Simulation summary

Within DFT-r2SCAN, the Y_Zn + Zn_Y antisite pair in Y₂ZnS₄ (space group Pnma, no. 62) (charge: 0) (remark: ends as another defect, in which an exchanged atom lies far from the site that it was given) is found to have an antisite pair formation energy (nearby sites) of 1.73 eV.
The Ba_Ti + Ti_Ba antisite pair in BaTi₂O₅ (BT2) (space group Pnma, no. 62) (charge: 0) was studied in DFT-r2SCAN (remark: ends as another defect, in which an exchanged atom lies far from the site that it was given), where its antisite pair formation energy (nearby sites) equals 3.27 eV.
Within DFT-r2SCAN, the Sn_Zr + Zr_Sn antisite pair in Zr₃SnO₈ (space group I-42m, no. 121) (charge: 0) (remark: Another defect let the crystal relax to a form that is 2 meV per atom lower, so the crystal is unstable at 0 K) is found to have an antisite pair formation energy (nearby sites) of 0.12 eV.
The O_P + P_O antisite pair in CrVO4-type indium orthophosphate (charge: 0) was studied in DFT-r2SCAN (remark: ends as another defect, in which an exchanged atom lies far from the site that it was given), where its antisite pair formation energy (nearby sites) equals 12.22 eV.
The Al_Fe + Fe_Al antisite pair in Fe₇Al₁₂ (space group P-1, no. 2) (charge: 0) was studied in DFT-r2SCAN, where its antisite pair formation energy (nearby sites) equals 0.31 eV.
The Co_Nb + Nb_Co antisite pair in mu-Nb₇Co₆ (charge: 0) was studied in DFT-r2SCAN, where its antisite pair formation energy (nearby sites) equals 0.62 eV.
Within DFT-r2SCAN, the Al_Hf + Hf_Al antisite pair in MgZn2-type HfAl₂ (charge: 0) is found to have an antisite pair formation energy (nearby sites) of 2.81 eV.
Within r2SCAN+U, the Ca–V antisite pair in CaV₄O₉ (space group P4/n, no. 85) (charge: 0) (remark: ends as another defect, in which an exchanged atom lies far from the site that it was given) is found to have an antisite pair formation energy (nearby sites) of 3.27 eV.
The Te_Zn + Zn_Te antisite pair in Zn₄TeSe₃ (space group P-43m, no. 215) (charge: 0) was studied in r2SCAN+rVV10, where its antisite pair formation energy (nearby sites) equals 5.79 eV.
The O_S + S_O antisite pair in NaHSO₄ (sodium acid sulfate) (space group P2₁/c, no. 14) (charge: 0) was studied in DFT-r2SCAN (remark: ends as another defect, in which an exchanged atom lies far from the site that it was given), where its antisite pair formation energy (nearby sites) equals 7.74 eV.
The Mg_Nb + Nb_Mg antisite pair in 1:2 ordered perovskite barium magnesium niobium oxide (charge: 0) was studied in DFT-r2SCAN, where its antisite pair formation energy (nearby sites) equals 1.58 eV.
Within r2SCAN+rVV10, the Ge_S + S_Ge antisite pair in alpha-germanium(II) sulfide (charge: 0) is found to have an antisite pair formation energy (nearby sites) of 2.78 eV.